[r²SCAN with HSE06 band edges] hafnium zirconate (HfZrO₄) (P2₁), gallium dopant on a zirconium site, at the chemical potential limit most favorable to the defect (remark: further charges may be stable): charge-state +1 formation energy (EF at the VB maximum) = 1.39 eV, charge-state 0 formation energy (EF at the VB maximum) = 2.56 eV, charge-state -1 formation energy (EF at the VB maximum) = 3.48 eV
[r2SCAN] Ta7Nb (I4/mmm): interband contribution to ε2 at 0.5 eV = 16, interband contribution to ε2 at 0.75 eV = 6.9, interband contribution to ε2 at 1 eV = 6.5, interband contribution to ε2 at 1.25 eV = 7.6, interband contribution to ε2 at 1.5 eV = 7.4, interband contribution to ε2 at 2 eV = 6.2
[r2SCAN] cubic NbInF₃ (Pm3̄m), at the lattice parameters of VInF₃ (remark: doubtful: a missing or small moment may come from starting with too little spin, or none): density of states N(E) averaged over approximately EF ± 0.4 eV = 1.019 states/eV per atom
[r2SCAN] monoclinic Li₂Mg₂TeO₆ (C2/m): electron effective mass along the b axis = 0.53 m_e, effective electron mass at 5° to the a direction = 0.57 m_e, electron effective mass at 5° from c* = 0.72 m_e
[r2SCAN] rhombohedral KLi₆RhO₆ (R3̄m): electric field gradient (EFG) Vzz at potassium nuclei = -2.42 ×10²¹ V/m², asymmetry parameter η of the K EFG tensor = 0.00, abs(CQ) for K = 3.53 MHz, highest pure quadrupole resonance frequency of potassium = 1.77 MHz, electric field gradient (EFG) Vzz at lithium nuclei = 0.20 ×10²¹ V/m², asymmetry parameter η of the Li EFG tensor = 0.32
[r2SCAN] tetragonal niobium(II) sulfide (NbS) (I4₁md): ρ_calc = 6.64 g/cc, energy relative to competing phases = 71 meV per atom, E_coh = 5.77 eV atom⁻¹, density of states at the Fermi level = 0.52 per eV per atom
[r2SCAN] K3NaTh2O6 (C2/c): 3p-projected electron count per K site in the occupied bands = 6.0, centroid of the occupied K 3p PDOS (E_VBM = 0) = -12.27 eV, 6d-projected electron count per Th site in the occupied bands = 1.5, centroid of the occupied Th 6d PDOS (E_VBM = 0) = -1.84 eV, 5f-projected electron count per Th site in the occupied bands = 0.7, centroid of the occupied Th 5f PDOS (E_VBM = 0) = -0.80 eV
[r2SCAN] Ca2SnIrO6 (P21/c): energy offset ΔE to the next same-spin valence band = 0.00 eV